First-principles data

According to r2SCAN meta-GGA, the (111) surface of ScHfCu2 (space group Fm-3m) has a surface energy γ of 1.68 J/m2.
According to r2SCAN meta-GGA, Y2NiAuAl6 intermetallic (space group #99) has a rigidity modulus of 48.4 GPa and a Young's modulus (Y) of 125 GPa.
At the HSE06 hybrid DFT level, Zr2Ir2SbAs (space group #115) shows a calculated bandgap of 1.58 eV.
According to r2SCAN meta-GGA, the cesium lead fluoride Cs5Pb3F15 (space group #160) has a heat of formation of -2.65 eV/atom.
At the PET-OMat-S+D3(BJ) (machine-learned potential) level, a freestanding sheet of BiSb5Se3Te6 (space group #8) (2-layer stack) shows a cleavage energy Ecl of 0.40 J/m2.
According to DFT (PBEsol), Nb3Re intermetallic (space group #123) has a cell volume per atom of 16.6 Å^3/atom.
According to r2SCAN meta-GGA, the yttrium aluminum germanide Y5AlGe2 (space group #63) has an rms Fermi velocity of 1.35 10⁵ m/s.
According to optB86b-vdW, K4PdS3 (space group Immm) has a net spin moment of 0.00 μ_B/atom.
According to r2SCAN meta-GGA, zinc-blende aluminium phosphide (under an applied pressure of 1 GPa) has a mh* (harmonic average over directions) of 0.361 m_0.
According to r2SCAN meta-GGA, the barium aluminum fluoride BaAl2F8 (space group #12) has a heat of formation of -3.98 eV/atom.
At the PET-OMAD-S (machine-learned potential) level, LuIn3 (space group Pm-3m) shows a bulk modulus B of 63 GPa.
At the PW91 level, the molybdenum titanium carbide MoTiC2 (space group #164) shows a N(E) within ~0.2 eV of EF of 0.495 states/eV per atom and a mean Fermi velocity ⟨vF⟩ of 3.109 10⁵ m/s.
At the DFT (PBEsol) level, Cs2TlIrBr6 (space group Fm-3m) shows a calculated Eg^dir of 1.43 eV and a calculated band gap with SOC of 0.96 eV.
At the r2SCAN+U+rVV10 level, Fe3VO6 (space group Pna21) (remark: the magnetic order is undecided) shows a largest atomic magnetic moment of 3.87 μ_B, a μ_0M_s of 0.33 T and a FM stabilisation energy against the most favourable competing order of -197 meV per magnetic atom.
According to r2SCAN meta-GGA, CaCd2 (space group P63/mmc) has a mass density of 5.90 g/cm^3, a decomposition energy (negative if stable) of -41 meV atom⁻¹, a cohesive energy Ec of 1.79 eV/atom and a total density of states (TDOS) at EF of 0.40 per eV per atom.
At the r2SCAN+rVV10 level, the potassium copper sulfide KCuS (space group #62) shows a static dielectric constant ε0 of 5.8.
According to HSE06 hybrid DFT, Cs2InCl4 (space group C2/m) has a calculated bandgap of 1.88 eV.
At the MACE-MPA-0 (machine-learned potential) level, In2AlN3 (space group P-3m1) shows a heat of formation of -0.14 eV/atom.
According to PBE+D3(BJ), a freestanding sheet of platinum(IV) sulfide (PtS2) (space group #164) (2-layer stack) has a cleavage energy Ecl of 0.61 J/m2.
At the MACE-MPA-0 (machine-learned potential) level, the hafnium titanium niobium nitride HfTiNbN3 (space group #107) shows a frequency of the lowest Γ-point optical mode (negative values denote imaginary frequencies) of 92.51 cm^-1.
At the DFT (PBEsol) level, lithia (Li2O) (space group #225) ((001) plane strained biaxially by -1%) (remark: doubtful) shows a me* of 0.50 m_0.
At the HSE06@PBE level, BeCdSSe (space group #156) ((0001) plane strained biaxially by -2.4%) shows a calculated direct band gap of 1.627 eV.
At the GFN1-xTB (tight binding) level, fluorite-type CoSi2 (space group Fm-3m) (at 20 GPa) shows a frequency of the lowest Γ-point optical mode (negative values denote imaginary frequencies) of 401.4 cm^-1.
According to r2SCAN meta-GGA, Ca2Mg3Ag intermetallic (space group #194) has a width of the energy window where the principal components of Re ε differ in sign of 0.00 eV, a metric chroma (C*) of 11, a perceptual lightness L* of 92, a colour coordinate a* of -3, a b* of 11 and a lowest of the three principal plasma energies of 4.47 eV.
According to linear response in PBEsol, Sr2CuGa (space group R3m) has an electron-phonon coupling constant of 0.39.
According to PET-OMAD-S (machine-learned potential), VRuN (space group P4/nmm) has an elastic stiffness constant C44 of 120.1 GPa, a polycrystalline Poisson's ratio ν (Hill average) of 0.281, a longitudinal acoustic velocity (polycrystalline average) of 7.452 km s⁻¹, a shear sound speed (polycrystalline) of 4.116 km s⁻¹ and a Debye temperature derived from elastic moduli of 629.4 K.
According to r2SCAN meta-GGA, PdSeS (space group #9) has a static dielectric constant ε0 of 21.0.
At the GW (G₀W₀@PBE) level, ordered Si0.5Ge0.5C3 (space group #115) (periodic 1/1 multilayer) shows a calculated bandgap of 2.10 eV.
At the DFT (PBEsol) level, the potassium zinc phosphide KZnP (space group #194) shows a bulk modulus B of 41 GPa.
At the HSE06 defect energies in mass action level, Al-doped 4H-SiC (10^18 cm⁻³) grown at 1400 °C with an anion share of 1 shows a log₁₀(p/cm⁻³) of 17.05 and a μ − μ_sat of -0.680 eV.
At the optB88-vdW level, I substituting for Te (site 1 of 5) in Hf4Se3Te5 (space group P3m1) (1 in 15) (remark: doubtful: the cell isn't fully relaxed) shows a N(E) within ~0.4 eV of EF of 0.220 states/eV per atom.
Experimentally, Tl2Sn2S5 (C2/c) has a density of 5.73 g/cm³ (monoclinic, calculated from lattice parameters, X-ray). At the r2SCAN meta-GGA level, the thallium tin sulfide Tl2Sn2S5 (space group #15) shows a mass density of 5.56 g/cm^3, a decomposition energy (negative if stable) of -1 meV atom⁻¹ and a cohesive energy Ec of 3.33 eV/atom.